Calculated properties

With HSE06 hybrid DFT, we obtain for orthorhombic Li3CuH4 (space group Pmn21) a calculated band gap of 3.25 eV.

Calculations on orthorhombic MgCoSn (space group Pnma) with r2SCAN meta-GGA yield an elastic constant (C11) of 143 GPa, an elastic constant (C12) of 54.2 GPa, an elastic constant (C13) of 59.6 GPa, an elastic constant (C22) of 127 GPa, an elastic constant (C23) of 21.9 GPa and an elastic constant (C33) of 117 GPa.

Calculations on trigonal FrAgGeF6 (space group P312) with r2SCAN meta-GGA yield a field gradient Vzz (Fr) of -14.4 ×10²¹ V/m², a field gradient's asymmetry (Fr) of 0.00, a field gradient Vzz (Ag) of 6.59 ×10²¹ V/m², a field gradient's asymmetry (Ag) of 0.00, a field gradient Vzz (Ge) of 0.076 ×10²¹ V/m² and a field gradient's asymmetry (Ge) of 0.00.

Calculations on free carriers (electrons) in monoclinic Mg2TeSe (space group Cm) with r2SCAN+SOC yield a highest power factor over relaxation time (300 K) of 5.2 ×10¹⁰ W/(m K² s), a highest power factor over relaxation time (600 K) of 17 ×10¹⁰ W/(m K² s) and a highest power factor over relaxation time (900 K) of 32 ×10¹⁰ W/(m K² s).

With r2SCAN+SOC, we obtain for monoclinic RbBeInF4 (space group P21/m) a r2SCAN gap with the coupling of 2.81 eV.

Calculations on rhombohedral NiSi(BO3)2 (space group R-3) with r2SCAN+U shifted to the HSE06 gap yield a refractive index at 589 nm (across c) of 1.82 and a refractive index at 589 nm (along c) of 1.75.

Calculations on tetragonal Cu2InAlSe4 (space group I-4) (temperature: 300 K) with r2SCAN meta-GGA yield a lattice thermal conductivity (a) of 5.0 W/(m K), a lattice thermal conductivity (b) of 5.0 W/(m K) and a lattice thermal conductivity (c) of 5.2 W/(m K).

With r2SCAN meta-GGA, we obtain for VWFe2 (space group P4/mmm) a states at the Fermi level of 0.79 per eV per atom.

With r2SCAN meta-GGA, we obtain for tetragonal V4W4Mo3 (space group I4/mmm) a mean Bader basin volume (V) of 11.0 Å³, a mean Bader basin volume (W) of 17.9 Å³ and a mean Bader basin volume (Mo) of 15.7 Å³.

With r2SCAN meta-GGA, we obtain for rhombohedral ZrNb3C4 (space group R-3m) an electron phonon coupling lambda of 0.90, a three lowest branches share of lambda of 39 %, a superconducting temperature of 14 K, a superconducting temperature anisotropic of 14 K, a superconducting temperature by McMillan's formula of 15 K and a superconducting temperature by Allen and Dynes formula of 16 K.

With DFT (PBEsol), we obtain for tetragonal TiPt6Pd (space group P4/mmm) ((001) plane strained biaxially by +2%, remaining dimensions unchanged) a density of states within about 0.2 eV of the Fermi level of 0.972 states/eV per atom, an energy relative to the unstrained cell of 20.01 meV/atom and a mean in-plane stress, positive in tension of 10.13 GPa.

Calculations on monoclinic SrZnNpO5 (space group C2/c) with r2SCAN+U yield a mean Bader basin volume (Sr) of 18.1 Å³, a mean Bader basin volume (Zn) of 11.4 Å³, a mean Bader basin volume (Np) of 14.0 Å³ and a mean Bader basin volume (O) of 15.7 Å³.

Calculations on CaGeP (space group P4/nmm) with r2SCAN meta-GGA yield a permittivity at 633 nm (ε1) of 9.3 and a permittivity at 633 nm (ε2) of 8.1.

Calculations on rhombohedral ZrTi2Fe9 (space group R-3m) with r2SCAN meta-GGA yield a bulk modulus of 155 GPa.

Calculations on tetragonal Ba5Pd2Bi (space group I4/mcm) with r2SCAN meta-GGA yield a field gradient Vzz (Pd) of -5.60 ×10²¹ V/m², a field gradient's asymmetry (Pd) of 0.02, a quadrupole coupling size (Pd) of 89.4 MHz, a highest NQR line (Pd) of 26.8 MHz, a field gradient Vzz (Bi) of 2.02 ×10²¹ V/m² and a field gradient's asymmetry (Bi) of 0.00.

Calculations on tetragonal Hf2ZrPd4Sb4 (space group I-42m) with r2SCAN meta-GGA yield a shear modulus of 46.4 GPa, a Young's modulus of 123 GPa, a Poisson ratio of 0.32, a density of 9.04 g/cm³, a hydrostatic bulk modulus of 114 GPa and a universal anisotropy index of 0.21.